Calculated properties

Task: estimate the HSE result for Rb4Ca3Br10 (space group #139).
Answer: calculated minimum direct band gap 5.57 eV and calculated energy gap including spin-orbit interaction 5.25 eV

Task: estimate the r²SCAN+rVV10 result for CsKAgNbS4 (space group C2/c).
Answer: electron band mass 3.93 mₑ

Task: estimate the r²SCAN result for an Ag2AlBS4(101) slab (space group #82) (terminated by Ag over S, from the bulk band edges).
Answer: conduction band minimum below the vacuum level 3.13 eV

Task: estimate the dielectric-dependent PBE0 result for a Hf0.9Mg0.1O1.9/4H-SiC stack (remark: a learned potential made the glass).
Answer: calculated insulator bandgap E_g 5.99 eV

Q: What does PET-OMAD-S (machine-learned potential) give for In2Ga2PSb3 (space group P3m1) (-0.8% uniaxial strain along [0001])?
A: The lowest zone-centre optic mode frequency (negative when imaginary) is 25.57 1/cm.

Q: What does r²SCAN+rVV10 give for CrPSeS3 (space group #12) (calculated at 300 K)?
A: The median phonon mean free path for heat conduction is 74 nm, the median phonon group velocity (heat-carrying modes) is 2.6 km s⁻¹ and the median relaxation time of heat-carrying phonons is 25 ps.

Task: estimate the r²SCAN+SOC result for mobile electrons in YBiMg2O6 (space group #146).
Answer: Seebeck coefficient α for a doping density of 1e+18/cm³ at 300 K -419 μV/K, Seebeck coefficient α for a doping density of 1e+19/cm³ at 300 K -228 μV/K, Seebeck coefficient α for a doping density of 1e+20/cm³ at 300 K -79 μV/K and Seebeck coefficient α for a doping density of 1e+21/cm³ at 300 K -18 μV/K

Task: estimate the r²SCAN result for LiPaPN (space group P4/nmm).
Answer: electron DOS effective mass 1.2 mₑ, effective density of states for electrons at T = 300 K 3.4e+19 cm⁻³, energy difference between the first and second conduction bands 0.21 eV, valence-band hole effective mass 0.33 mₑ, m*_DOS,h 0.62 mₑ and effective density of states at the valence band edge at 300 K 1.2e+19 cm⁻³